compound	symmetry	method	result
Bi1 Ni2 O10 Sr5	I4/mmm, #139	r2SCAN	unit-cell volume (36 atoms) 492.8 Å³
Co2 Gd1 Lu1 O6	Pmc2<sub>1</sub>, #26	r2SCAN	unit cell volume (20 atoms) 205.0 Å³
Mo1 W1 Zr2	P4mm, #99	PBEsol	volume of the conventional unit cell (4 atoms) 73.72 Å³
Fe4 Ga2 Lu1	P4<sub>2</sub>/mnm, #136	PBE	unit cell volume 202.4 Å³; number of formula units Z 2
Co2 Ru1 Sn1	Fm-3m, #225	LDA	cell volume (16 atoms) 208.7 Å³; volume per atom 13.04 Å³
SnGeO2	P4/nmm	rev-vdW-DF2	cell volume 128.3 Å³; number of formula units Z 2; volume per atom 16.04 Å³
ZnCN2	I-4m2	r2SCAN+rVV10	cell volume 102.5 Å³; number of atoms in the cell 8
Al1 In1 S6 Zn3	R3m, #160	HSE06+D3(BJ)	volume of the unit cell (hexagonal axes, Z = 3) 650.2 Å³
TiAg	P4/nmm	PET-OMat-S (machine-learned potential)	cell volume (4 atoms) 68.75 Å³; volume per atom 17.19 Å³
H5 Rh3	I-4m2, #119	r2SCAN	volume of the conventional unit cell 116.3 Å³; number of formula units Z 2
Co1 In1 O4	P2<sub>1</sub>/c, #14	r2SCAN	volume of the conventional unit cell (Z = 2) 127.0 Å³
Al1 Br4 Cu1	P-42c, #112	r2SCAN	cell volume V 350.8 Å³; number of atoms in the cell 12
InAuO	Cmme	SevenNet-l3i5 (machine-learned potential)	unit cell volume (Z = 4) 231.0 Å³
Al2 Ir1 La1	Cmcm, #63	PBEsol	unit-cell volume 322.2 Å³; number of atoms in the cell 16
Cd1 Pb1 Sn1 Te3	Cm, #8	PET-OMat-S (machine-learned potential)	unit-cell volume 786.7 Å³; number of formula units Z 4
Mn1 Ta1 Ti1	Imma, #74	r2SCAN+rVV10	cell volume 176.9 Å³; number of formula units Z 4
In3 O6 Sb1	P2<sub>1</sub>/m, #11	r2SCAN	cell volume V 260.6 Å³; number of atoms in the cell 20
Bi2 Cd7 Mg16 Te23	P1, #1	HSEsol	volume of the conventional unit cell (Z = 1) 1624 Å³; volume per atom 33.83 Å³
Sc2AuIn	P4/mmm	HISS+SOC	unit-cell volume 83.95 Å³; number of atoms in the cell 4
Li3CuFe2O6	C2/m	r2SCAN+U	unit cell volume (Z = 2) 214.8 Å³; volume per atom 8.950 Å³
Ga3 La1 Mg4	P4/mmm, #123	PET-OMat-S (machine-learned potential)	cell volume V 182.9 Å³; number of formula units Z 1; volume per atom 22.86 Å³
B1 P1 Se3	P2<sub>1</sub>3, #198	r2SCAN	cell volume V (20 atoms) 718.2 Å³; volume per atom 35.91 Å³
Ta	Fd-3m	revTPSS	volume of the unit cell 439.7 Å³; number of atoms in the cell 24; volume per atom 18.32 Å³
rocksalt SnSe	-	r2SCAN	cell volume (Z = 4) 216.8 Å³
As2 Se6 Sn3	P-3, #147	HISS	cell volume V (Z = 1) 312.2 Å³
Hf1 Nb1 O6 Pb2	P4/mmm, #123	MACE-MPA-0 (machine-learned potential)	unit cell volume 141.6 Å³; number of formula units Z 1
La3 N2	P-3m1, #164	r2SCAN+rVV10	cell volume 114.9 Å³; number of atoms in the cell 5
Co2 Si2 W1	I4/mmm, #139	PET-OMat-S (machine-learned potential)	unit cell volume 123.8 Å³; number of atoms in the cell 10
Cu2SiSe3	P21/c	r2SCAN	cell volume V (Z = 4) 497.8 Å³
KNO3	Pmmn	r2SCAN	cell volume V 135.2 Å³; number of atoms in the cell 10
C40 CrSi<sub>2</sub>	-	MACE-MPA-0 (machine-learned potential)	cell volume (9 atoms) 107.1 Å³
As2 In3 P1	Imm2, #44	PET-OMat-S (machine-learned potential)	unit-cell volume 342.5 Å³; number of atoms in the cell 12